Computed values

compound	symmetry	method	result
PtFe3Ta2	P63/mmc	r²SCAN	V_zz(Ta) 3.55 ×10²¹ V/m²; modulus of the tantalum nuclear quadrupole coupling e²Qq/h 272 MHz; frequency of the uppermost Ta NQR line 58.3 MHz; V_zz(Fe) -2.82 ×10²¹ V/m²; electric field gradient asymmetry η at the iron nucleus 0.54
IrGaMnO6	C2/c	r²SCAN+U	V_zz(Ga) 1.35 ×10²¹ V/m²; electric field gradient asymmetry η at the gallium nucleus 0.71
Al3GaTi2	Cmmm	r²SCAN	V_zz(Ti) 1.65 ×10²¹ V/m²; electric field gradient asymmetry η at the titanium nucleus 0.91; modulus of the titanium nuclear quadrupole coupling e²Qq/h 9.83 MHz; frequency of the uppermost Ti NQR line 1.92 MHz; V_zz(Ga) 7.54 ×10²¹ V/m²; electric field gradient asymmetry η at the gallium nucleus 0.45
InRhSrBa	R3m	r²SCAN+rVV10	V_zz(Ba) -4.17 ×10²¹ V/m²; electric field gradient asymmetry η at the barium nucleus 0.00; modulus of the barium nuclear quadrupole coupling e²Qq/h 23.8 MHz; frequency of the uppermost Ba NQR line 11.9 MHz; V_zz(Sr) 0.13 ×10²¹ V/m²; electric field gradient asymmetry η at the strontium nucleus 0.00
CeRbON	R3m	r²SCAN	V_zz(Rb) -9.96 ×10²¹ V/m²; electric field gradient asymmetry η at the rubidium nucleus 0.00; modulus of the rubidium nuclear quadrupole coupling e²Qq/h 32.1 MHz; frequency of the uppermost Rb NQR line 16.1 MHz; V_zz(Ce) 27.9 ×10²¹ V/m²; electric field gradient asymmetry η at the cerium nucleus 0.00
AlY5Se4	I4/m	r²SCAN	V_zz(Al) 0.73 ×10²¹ V/m²; electric field gradient asymmetry η at the aluminum nucleus 0.00; modulus of the aluminum nuclear quadrupole coupling e²Qq/h 2.59 MHz; frequency of the uppermost Al NQR line 0.778 MHz; V_zz(Se) 2.12 ×10²¹ V/m²; electric field gradient asymmetry η at the selenium nucleus 0.60
BaMgC2O6	R-3c	r²SCAN	V_zz(Ba) 2.77 ×10²¹ V/m²; electric field gradient asymmetry η at the barium nucleus 0.00; modulus of the barium nuclear quadrupole coupling e²Qq/h 15.8 MHz; frequency of the uppermost Ba NQR line 7.89 MHz; V_zz(Mg) 0.163 ×10²¹ V/m²; electric field gradient asymmetry η at the magnesium nucleus 0.00
K3CoO3	P63/m	r²SCAN+U	V_zz(K) 4.05 ×10²¹ V/m²; electric field gradient asymmetry η at the potassium nucleus 0.24; modulus of the potassium nuclear quadrupole coupling e²Qq/h 5.90 MHz; frequency of the uppermost K NQR line 2.98 MHz; V_zz(Co) 11.1 ×10²¹ V/m²; electric field gradient asymmetry η at the cobalt nucleus 0.00
Lu2W3O12	C2/c	r²SCAN	V_zz(Lu) 2.63 ×10²¹ V/m²; electric field gradient asymmetry η at the lutetium nucleus 0.94; modulus of the lutetium nuclear quadrupole coupling e²Qq/h 222 MHz; frequency of the uppermost Lu NQR line 42.9 MHz
CoLa4C	P2/m	r²SCAN+rVV10	V_zz(Co) 10.6 ×10²¹ V/m²; electric field gradient asymmetry η at the cobalt nucleus 0.21; modulus of the cobalt nuclear quadrupole coupling e²Qq/h 107 MHz; frequency of the uppermost Co NQR line 22.9 MHz; V_zz(C) -1.33 ×10²¹ V/m²; electric field gradient asymmetry η at the carbon nucleus 0.05
Y2CoRuZn	Imm2	r²SCAN	V_zz(Y) 7.12 ×10²¹ V/m²; electric field gradient asymmetry η at the yttrium nucleus 0.89; V_zz(Co) -3.86 ×10²¹ V/m²; electric field gradient asymmetry η at the cobalt nucleus 0.24; modulus of the cobalt nuclear quadrupole coupling e²Qq/h 39.2 MHz; frequency of the uppermost Co NQR line 8.34 MHz
Zn2SrBa2Ge2	R-3m	r²SCAN+rVV10	V_zz(Ba) -9.07 ×10²¹ V/m²; electric field gradient asymmetry η at the barium nucleus 0.00; modulus of the barium nuclear quadrupole coupling e²Qq/h 51.8 MHz; frequency of the uppermost Ba NQR line 25.9 MHz; V_zz(Sr) -1.08 ×10²¹ V/m²; electric field gradient asymmetry η at the strontium nucleus 0.00
Sn2GaV5	I4/mcm	r²SCAN	V_zz(Ga) 3.21 ×10²¹ V/m²; electric field gradient asymmetry η at the gallium nucleus 0.14; modulus of the gallium nuclear quadrupole coupling e²Qq/h 13.3 MHz; frequency of the uppermost Ga NQR line 6.66 MHz; V_zz(Sn) 10.6 ×10²¹ V/m²; electric field gradient asymmetry η at the tin nucleus 0.23
AlGaAu2Ca	I-4m2	r²SCAN	V_zz(Ca) 2.16 ×10²¹ V/m²; electric field gradient asymmetry η at the calcium nucleus 0.00; modulus of the calcium nuclear quadrupole coupling e²Qq/h 2.13 MHz; frequency of the uppermost Ca NQR line 0.456 MHz; V_zz(Ga) -1.22 ×10²¹ V/m²; electric field gradient asymmetry η at the gallium nucleus 0.00
Zn5AgZr6	Immm	r²SCAN	V_zz(Ag) -0.38 ×10²¹ V/m²; electric field gradient asymmetry η at the silver nucleus 0.58
CsCdAuSe2	Cmme	r²SCAN+rVV10	V_zz(Se) 8.77 ×10²¹ V/m²; electric field gradient asymmetry η at the selenium nucleus 0.88
HgMgSe2	Pna21	r²SCAN+rVV10	V_zz(Mg) -0.112 ×10²¹ V/m²; electric field gradient asymmetry η at the magnesium nucleus 0.98; modulus of the magnesium nuclear quadrupole coupling e²Qq/h 0.537 MHz; frequency of the uppermost Mg NQR line 0.143 MHz
Sn2Pt5Pd	Pbam	r²SCAN	V_zz(Pd) -8.37 ×10²¹ V/m²; electric field gradient asymmetry η at the palladium nucleus 0.09; modulus of the palladium nuclear quadrupole coupling e²Qq/h 134 MHz; frequency of the uppermost Pd NQR line 40.0 MHz
NiZr2Si	P21/m	r²SCAN	V_zz(Ni) 0.57 ×10²¹ V/m²; electric field gradient asymmetry η at the nickel nucleus 0.89; modulus of the nickel nuclear quadrupole coupling e²Qq/h 2.24 MHz; frequency of the uppermost Ni NQR line 1.26 MHz; V_zz(Si) -0.63 ×10²¹ V/m²; electric field gradient asymmetry η at the silicon nucleus 0.36
BaCa2LaIr	P4/mmm	r²SCAN	V_zz(Ba) 0.40 ×10²¹ V/m²; electric field gradient asymmetry η at the barium nucleus 0.00; modulus of the barium nuclear quadrupole coupling e²Qq/h 2.29 MHz; frequency of the uppermost Ba NQR line 1.15 MHz; V_zz(Ca) -5.78 ×10²¹ V/m²; electric field gradient asymmetry η at the calcium nucleus 0.03
C5H8AgBrN2	C2/c	r²SCAN+rVV10	V_zz(Ag) -8.33 ×10²¹ V/m²; electric field gradient asymmetry η at the silver nucleus 0.29; V_zz(Br) -16.3 ×10²¹ V/m²; electric field gradient asymmetry η at the bromine nucleus 0.96; modulus of the bromine nuclear quadrupole coupling e²Qq/h 121 MHz; frequency of the uppermost Br NQR line 69.3 MHz
ScAgRbBr5	C2/c	r²SCAN+rVV10	V_zz(Sc) 1.61 ×10²¹ V/m²; electric field gradient asymmetry η at the scandium nucleus 0.85; modulus of the scandium nuclear quadrupole coupling e²Qq/h 8.58 MHz; frequency of the uppermost Sc NQR line 1.70 MHz
In2Rh6C	P4/mmm	r²SCAN	V_zz(In) 0.51 ×10²¹ V/m²; electric field gradient asymmetry η at the indium nucleus 0.00; modulus of the indium nuclear quadrupole coupling e²Qq/h 9.45 MHz; frequency of the uppermost In NQR line 1.57 MHz; V_zz(C) 0.02 ×10²¹ V/m²
Tl2TeI6	P21/c	r²SCAN+rVV10	V_zz(Tl) -4.25 ×10²¹ V/m²; electric field gradient asymmetry η at the thallium nucleus 0.17; V_zz(Te) 2.52 ×10²¹ V/m²; electric field gradient asymmetry η at the tellurium nucleus 0.53
RuY3	Pnma	r²SCAN	V_zz(Ru) 6.02 ×10²¹ V/m²; electric field gradient asymmetry η at the ruthenium nucleus 0.21; modulus of the ruthenium nuclear quadrupole coupling e²Qq/h 66.9 MHz; frequency of the uppermost Ru NQR line 19.9 MHz
Au3Ca2Ge2	C2/m	r²SCAN	V_zz(Ca) 0.61 ×10²¹ V/m²; electric field gradient asymmetry η at the calcium nucleus 0.96; modulus of the calcium nuclear quadrupole coupling e²Qq/h 0.602 MHz; frequency of the uppermost Ca NQR line 0.116 MHz; V_zz(Ge) -9.15 ×10²¹ V/m²; electric field gradient asymmetry η at the germanium nucleus 0.54
WBiYO6	P-31c	r²SCAN	V_zz(W) 7.07 ×10²¹ V/m²; electric field gradient asymmetry η at the tungsten nucleus 0.00; V_zz(O) 3.83 ×10²¹ V/m²; electric field gradient asymmetry η at the oxygen nucleus 0.36; modulus of the oxygen nuclear quadrupole coupling e²Qq/h 2.37 MHz; frequency of the uppermost O NQR line 0.693 MHz
C8H21Cl2NOPdS2	P-1	r²SCAN+rVV10	V_zz(N) -3.81 ×10²¹ V/m²; electric field gradient asymmetry η at the nitrogen nucleus 0.66; modulus of the nitrogen nuclear quadrupole coupling e²Qq/h 1.88 MHz; frequency of the uppermost N NQR line 1.72 MHz; V_zz(O) -14.3 ×10²¹ V/m²; electric field gradient asymmetry η at the oxygen nucleus 0.80
CuRhY	P-6m2	r²SCAN	V_zz(Y) -3.76 ×10²¹ V/m²; electric field gradient asymmetry η at the yttrium nucleus 0.00; V_zz(Rh) 1.89 ×10²¹ V/m²; electric field gradient asymmetry η at the rhodium nucleus 0.00; V_zz(Cu) 4.61 ×10²¹ V/m²; electric field gradient asymmetry η at the copper nucleus 0.00
RhSc2Si2	P4/mbm	r²SCAN	V_zz(Sc) -1.10 ×10²¹ V/m²; electric field gradient asymmetry η at the scandium nucleus 0.23; modulus of the scandium nuclear quadrupole coupling e²Qq/h 5.84 MHz; frequency of the uppermost Sc NQR line 1.25 MHz; V_zz(Rh) -1.54 ×10²¹ V/m²; electric field gradient asymmetry η at the rhodium nucleus 0.00
Ni2RhZnN	P4/mmm	r²SCAN	V_zz(Zn) 3.47 ×10²¹ V/m²; electric field gradient asymmetry η at the zinc nucleus 0.00; modulus of the zinc nuclear quadrupole coupling e²Qq/h 10.2 MHz; frequency of the uppermost Zn NQR line 3.07 MHz; V_zz(N) 0.87 ×10²¹ V/m²; electric field gradient asymmetry η at the nitrogen nucleus 0.00
VLi2NaSe4	I-42m	r²SCAN+rVV10	V_zz(Se) 5.35 ×10²¹ V/m²; electric field gradient asymmetry η at the selenium nucleus 0.37